Computed values

| formula | space group | system | method | remark | electron effective mass [m_0] |
|---|---|---|---|---|---|
| magnesium tin fluoride (MgSnF4) | C2 | - | r2SCAN+rVV10 | - | 1.30 |
| YGeTaO6 | P312 | -3% biaxial strain in the (0001) plane | DFT (r2SCAN) | doubtful | 0.79 |
| sodium lithium aluminum fluoride (Na3Li3Al2F12) | Ia-3d | - | DFT (r2SCAN) | - | 0.62 |
| Ca(XeF2)4(AsF6)2 | P2_1 | - | r2SCAN+rVV10 | - | 2.40 |
| C16H15FN4O | P-1 | - | r2SCAN+rVV10 | - | 5.20 |
| C38H38O2 | P-1 | - | r2SCAN+rVV10 | - | 3.70 |
| francium sodium arsenide (Fr2NaAs) | P6_3/mmc | - | r2SCAN+rVV10 | - | 0.11 |
| intermetallic SrCaSn | P-62m | - | DFT (r2SCAN) | - | 0.10 |
| YMgFe2O6 | P1 | - | r2SCAN+U | - | 1.20 |
| potassium cerium neptunium telluride (K3CeNp2Te6) | C2/m | - | r2SCAN+rVV10 | - | 31.00 |
| Sc3In3WO12 | R3 | - | DFT (r2SCAN) | doubtful | 2.90 |
| thallium gallium chloride (TlGa2Cl8) | C2/m | - | r2SCAN+rVV10 | - | 8.50 |
| La2H4Po | R-3m | - | DFT (r2SCAN) | - | 1.10 |
| LiTl(NO3)2 | C2/c | - | DFT (r2SCAN) | - | 4.10 |
| barium silver phosphide (BaAgP) | P-6m2 | - | r2SCAN+rVV10 | - | 1.40 |
| K3Gd(C2O4)3·3H2O | P-1 | - | r2SCAN+rVV10 | - | 26.00 |
| francium manganese chloride (Fr3MnCl5) | I4/mcm | - | r2SCAN+U+rVV10 | - | 0.37 |
| VSiO(PO4)2 | P4/ncc | - | r2SCAN+U | - | 6.20 |
| magnesium vanadium oxide (MgVO3) | Cmcm | - | PBEsol+U | doubtful | 2.23 |
| LaCr(PO4)2 | P-3 | - | r2SCAN+U | - | 10.00 |
| C9H9NO2 | P-1 | +2.4% equibiaxial strain in (001) | r2SCAN+D3(BJ)-ATM | doubtful | 1.61 |
| NbBr2F2 | Immm | - | r2SCAN+rVV10 | - | 4.50 |
| (NH4)3KCu2Cl8·4H2O | P-4 | - | r2SCAN+rVV10 | - | 36.00 |
| MnHf(SO4)3 | R3c | - | r2SCAN+U | - | 3.60 |